CuAl3 in Pm-3m / DFT (r2SCAN) / cell volume 58.72 Å³ / number of formula units Z 1
Ta2Ru5As in Pbam / DFT (r2SCAN) / unit cell volume (16 atoms) 232.7 Å³
Mg2Cd2Te3S in Cm / DFT (PBEsol) / unit cell volume 494.7 Å³ / number of formula units Z 2 / volume per atom 30.92 Å³
Ba2PtPb in Cmcm / DFT (PBE) / cell volume (Z = 4) 570.2 Å³ / volume per atom 35.64 Å³
Ge3Si5 in C2/c / GFN1-xTB (tight binding) / cell volume 731.7 Å³ / number of atoms in the cell 32
CaYPTe in R3m / MACE-MPA-0 (machine-learned potential) / cell volume (hexagonal axes, Z = 3) 328.9 Å³
La6Bi3PSe2 in C2/m / DFT (PBEsol) / cell volume V (24 atoms) 744.0 Å³
CaSnSe2 in R-3m / r2SCAN+rVV10 / unit cell volume (hexagonal axes) 321.5 Å³ / number of formula units Z 3 / volume per atom 26.79 Å³
GeSb2Se4 in I-4m2 / DFT (PBEsol) / cell volume V (Z = 2) 355.3 Å³ / volume per atom 25.38 Å³
B4P3Sb in Amm2 / GFN1-xTB (tight binding) / volume of the conventional unit cell 209.6 Å³ / number of formula units Z 2
Lu3Zn2P3O2 in P3m1 / DFT (r2SCAN) / cell volume V (Z = 1) 169.6 Å³
GaSBr in P3m1 / HSE06+D3 / cell volume 73.17 Å³ / number of formula units Z 1 / volume per atom 24.39 Å³
Ti4MnCo in P2/m / DFT (r2SCAN) / conventional cell volume (Z = 1) 85.13 Å³
Sr2CuSi in R3m / hybrid DFT (HSE06) / unit cell volume (hexagonal axes) 388.7 Å³ / number of atoms in the cell 12
LiMnN in P42/mmc / DFT (r2SCAN) / unit cell volume 59.46 Å³ / number of atoms in the cell 6
hexagonal diamond (carbon) / AIREBO (force field) / volume of the unit cell 22.50 Å³ / number of atoms in the cell 4
Ba2SrZn2Ga2 in R-3m / PET-OMat-S (machine-learned potential) / unit-cell volume (hexagonal axes, Z = 3) 722.3 Å³
Mg7MnO8 in Fm-3m / r2SCAN+U / conventional cell volume 609.9 Å³ / number of atoms in the cell 64 / volume per atom 9.530 Å³
Ba2Cd3Al in P6_3/mmc / r2SCAN+rVV10 / unit cell volume (Z = 2) 339.4 Å³ / volume per atom 28.28 Å³
antifluorite Rb2Te in Fm-3m / r2SCAN+D3(BJ) / unit cell volume (12 atoms) 610.2 Å³
SbTaC2 in P63mc / DFT (PBEsol) (remark: doubtful: it relaxed to a cell whose proportions differ from the given one's by over 8%) / volume of the conventional unit cell (8 atoms) 142.9 Å³ / volume per atom 17.87 Å³
Mg2Pd3Au3 in Pmmm / DFT (r2SCAN) / volume of the conventional unit cell (Z = 1) 128.5 Å³
K3La2PrO6 in C2/m / DFT (r2SCAN) / unit-cell volume (Z = 2) 442.6 Å³ / volume per atom 18.44 Å³
Zr2MoAu in Fm-3m / hybrid DFT (HSE06) / cell volume (16 atoms) 302.4 Å³ / volume per atom 18.90 Å³